optB88-vdW run on Co2RuSi2 (I4/mmm, tetragonal), +2% biaxial strain in the (001) plane, other dimensions held finished: DOS near EF (about ±0.2 eV) = 1.228 states/eV per atom, spin polarisation near the Fermi level = -22.85 %, maximum site-projected spin moment = 0.421 μB
vdW-DF-cx run on Ti3Ir2NiGa3(10-10) surface (P-62m, hexagonal), 18.4 Å film finished: DOS near EF (about ±0.2 eV) = 0.597 states/eV per atom
rev-vdW-DF2 run on Sr2Ag3In (Cm), at 3 GPa finished: DOS near EF (about ±0.2 eV) = 0.573 states/eV per atom
HSE12s run on W5Cu (P4/mmm), on the lattice of Nb5Cu finished: DOS near EF (about ±0.2 eV) = 0.486 states/eV per atom
v2-sregTM run on VTaSiC3 (P3m1, trigonal), +1% uniaxial strain along [1-100], other dimensions held finished: DOS near EF (about ±0.2 eV) = 0.468 states/eV per atom
LDA run on Li2CdTl(110) surface (F-43m, cubic), 7.1 Å film finished: DOS near EF (about ±0.2 eV) = 0.388 states/eV per atom
SCAN+rVV10 run on La3YO (Pm-3m, cubic) finished: DOS near EF (about ±0.2 eV) = 0.764 states/eV per atom
r²SCAN+SOC run on 1T-TiTe2 finished: DOS near EF (about ±0.2 eV) = 0.446 states/eV per atom
WC run on Si4Ge3Sn (Cm, monoclinic), -1% biaxial strain in the (001) plane finished: DOS near EF (about ±0.2 eV) = 0.044 states/eV per atom
HSE06 run on PtAgCu2 (Fm-3m, cubic) finished: DOS near EF (about ±0.2 eV) = 0.201 states/eV per atom, average electron speed at the Fermi level = 11.05 10⁵ m/s
PBEsol run on HfSc2B6 (P6/mmm, hexagonal) finished: DOS near EF (about ±0.2 eV) = 0.225 states/eV per atom, shear modulus (VRH average) = 224.5 GPa, Hill Young's modulus EH = 503.1 GPa, elastic stiffness c11 = 551.4 GPa, elastic stiffness c12 = 54.42 GPa, elastic stiffness c13 = 92.04 GPa
HSE12 run on Mn2PtGe (P4/mmm, tetragonal), -3.6% uniaxial strain along [100], other dimensions held finished: DOS near EF (about ±0.2 eV) = 0.282 states/eV per atom, spin polarisation near the Fermi level = -5.41 %, maximum site-projected spin moment = 4.371 μB, energy relative to the unstrained structure = 11.92 meV per atom, longitudinal stress in uniaxial tension (+) or compression (−) = -6.786 GPa
optB88-vdW run on SrIrCoSi2 (I-4m2, tetragonal) finished: DOS near EF (about ±0.2 eV) = 0.383 states/eV per atom
MS2 run on TiGe (P4/mmm) finished: DOS near EF (about ±0.2 eV) = 0.512 states/eV per atom
HSE06 run on Pt2CuAl2 (P3m1, trigonal) finished: DOS near EF (about ±0.2 eV) = 0.404 states/eV per atom
r²SCAN run on La2Ni2Ga (Cmmm), (100) surface, 3.9 Å film finished: DOS near EF (about ±0.2 eV) = 0.718 states/eV per atom